{"formula": "Ca3Al2P4", "sg": "C2/c", "xc": "DFT (r2SCAN)", "attenuation length at a wavelength of 30.4 nm from time-dependent DFT [nm]": 31.2, "attenuation length at a wavelength of 58.4 nm from time-dependent DFT [nm]": 61.6, "TD-DFT reflectivity R at λ = 30.4 nm [%]": 0.88, "TD-DFT reflectivity R at λ = 58.4 nm [%]": 1.7}